r²SCAN shifted to the HSE06 gap + SOC run on Th2N2Te [I4/mmm] finished: static refractive index n(0) = 2.87, ε_inf = 8.23, refractive index at a wavelength of 589 nm = 3.18, birefringence Δn at long wavelengths = 0.176, birefringence (λ = 589 nm) = 0.325, photon energy at which the direct absorption coefficient reaches 1 μm⁻¹ = 2.29 eV
r²SCAN shifted to the HSE06 gap run on Tl3Zn2SnF9 [P-3m1] finished: static refractive index n(0) = 1.87, ε_inf = 3.49, refractive index at a wavelength of 589 nm = 1.92, birefringence Δn at long wavelengths = 0.012, birefringence (λ = 589 nm) = 0.019, Abbe number = 23